Ge2As2Te5 [Cm, no. 8]; r2SCAN+rVV10; volume: 28 Å³/atom
Mg2Zr3Cu [P4/mmm]; DFT-HSE06; calculated band gap: 0.0 eV
Sr3Zn2Al3 [Cmcm]; DFT-r2SCAN; average volume of strontium atoms by Bader partitioning: 22.2 Å^3; average volume of zinc atoms by Bader partitioning: 28.9 Å^3; average volume of aluminum atoms by Bader partitioning: 30.0 Å^3
Li17Mg5Mn4N16 [P1]; r2SCANh; ΔHf: -0.6 eV/atom
Sc2Fe3Ge4 [Fmmm]; DFT-r2SCAN (remark: metallic, and in good metals electrons carry most of the heat); B/G: 1.48; P-wave velocity VP: 5.52 km/s; transverse acoustic velocity: 3.30 km/s; average sound velocity: 3.65 km/s; Debye temperature θD: 435 K; glass limit of κ_lat: 1.1 W m⁻¹ K⁻¹
TaVW6S12Se4 [Imm2, no. 44]; rVV10; ΔHf: -0.8 eV/atom
arsenic triselenide [P-1, no. 2], Mg_As center, site 2i at 0.06 0.13 0.16; DD-RSH-CAM; (+1/-1) level relative to the valence band maximum: 0.74 eV; (+1/-1) level's depth below the conduction band minimum: 1.41 eV
KCuZrSe3 (0 1 1) surface [Cmcm, no. 63], top layer Cu, then 2 Se; DFT-r2SCAN; Cu surface-atom displacement along the outward normal, referenced to the slab center: -0.28 Å
La2CuS4 [P21/c, no. 14], electrons in the conduction band; HSE06 + SOC; Seebeck coefficient (1e+18 cm⁻³ doping, 300 K): -667 μV/K; Seebeck coefficient (1e+19 cm⁻³ doping, 300 K): -469 μV/K; Seebeck coefficient (1e+20 cm⁻³ doping, 300 K): -274 μV/K; Seebeck coefficient (1e+21 cm⁻³ doping, 300 K): -89 μV/K
C26H18N4Ni [Cmc21, no. 36], at 6 GPa; r2SCAN+rVV10; calculated band gap: 1.2 eV
Ag2MgGeO4 [I-4, no. 82], Vac_Ge center; DFT-HSE06 (remark: further charges may be stable); (+2/+1) level relative to the valence band maximum: 0.27 eV; (+2/+1) level's depth below the conduction band minimum: 1.71 eV; (+1/-1) level relative to the valence band maximum: 1.22 eV; (+1/-1) level's depth below the conduction band minimum: 0.76 eV; (-1/-2) level relative to the valence band maximum: 1.82 eV; (-1/-2) level's depth below the conduction band minimum: 0.16 eV
ZnNi2TeO6 [Pnnm, no. 58]; r2SCAN+U; c-axis hole effective mass: 5.9 m0; hole effective mass along the a axis: 6.9 m0; hole effective mass along b: 12 m0